Calculated properties

With DFT-r2SCAN, we obtain for VSnS2Se2 [P-3m1] (remark: another spin order may be lower) a total spin moment per formula unit of 1.05 μB.
Calculations on B2 Br1 Cl1 Se6 Tl8 [Amm2] with DFT-r2SCAN yield a magnetic moment of 0.00 μB/formula unit.
Calculations on Bi2 Ce1 Li3 [P-3m1] with DFT-PBEsol (remark: other calculations of this phase find no net moment) yield a magnetic moment per formula unit of 0.96 μB.
With DFT-PBEsol, we obtain for Fe4Ni [C2/m] (remark: other calculations of this phase find no net moment) a total spin moment of 10.30 μB/formula unit.
With MVS, we obtain for Fe4 Ga1 Ir2 Si1 [P-4m2] a magnetic moment per formula unit of 11.66 μB.
Calculations on Nb1 Se2 [P63/mmc] with DFT (LDA) yield a net magnetic moment of 0.00 μB per formula unit.
Calculations on In2Se2S [I41md] with DFT-HSE06 yield a net magnetic moment of 0.00 μB per formula unit.
Calculations on Mn1 Se4 Te2 W2 [P3m1] with PBEsol+SOC (remark: not the ground state) yield a total magnetic moment of 2.10 μB/formula unit.
Calculations on Ba7 O32 Ru8 [P1] with DFT-r2SCAN (remark: the magnetic order is undecided) yield a magnetic moment of 6.01 μB per formula unit.
With DFT-r2SCAN, we obtain for Be1 Hg1 Se2 [I-42d] a net magnetic moment of 0.00 μB per formula unit.
Calculations on Co2 Fe1 Ge1 [Fm-3m] with MS2 yield a total spin moment of 5.89 μB/formula unit.
Calculations on UFe2Si2 [I4/mmm] with DFT-PBEsol yield a total spin moment per formula unit of 0.29 μB.
Calculations on Cr1 Sb1 Te3 V1 [Pnma] with r2SCAN+rVV10 yield a magnetic moment per formula unit of 0.00 μB.
With r2SCAN+U, we obtain for Ba1 Cr1 F5 [P212121] a magnetic moment of 0.00 μB/formula unit.
With r2SCAN+rVV10, we obtain for Cl1 Cu3 I2 [C2/m] a magnetic moment of 0.00 μB/formula unit.
With DFT-PBEsol, we obtain for CuAu5As [P4/mmm] a net magnetic moment of 0.00 μB per formula unit.
With r2SCAN+U, we obtain for Co1 F5 Fr1 O1 Ti1 [Imma] a net moment per formula unit of 0.00 μB.
With r2SCAN+rVV10, we obtain for KCo2Te2 [Cmmm] a magnetic moment of 0.00 μB/formula unit.
Calculations on Ag1 Eu2 Mg1 [Amm2] with LDA+U (remark: other calculations of this phase find no net moment) yield a magnetic moment per formula unit of 14.61 μB.
Calculations on 2H-CdI2 with optB86b-vdW yield a net moment per formula unit of 0.00 μB.
Calculations on Ti2Nb2Co5Ni [P4/mmm] with DFT (LDA) (remark: another spin order may be lower) yield a magnetic moment per formula unit of 2.50 μB.
Calculations on N1 Ni2 Ta3 W1 [Fd-3m] with DFT-r2SCAN yield a net magnetic moment per f.u. of 0.00 Bohr magnetons.
Calculations on RbSmC2O6 [C2/c] with DFT-r2SCAN (remark: other calculations of this phase find no net moment) yield a total spin moment of 5.0 μB/formula unit.
With r2SCAN+U, we obtain for NaFe3Ge2O8 [Pmna] a magnetic moment of 0.00 μB per formula unit.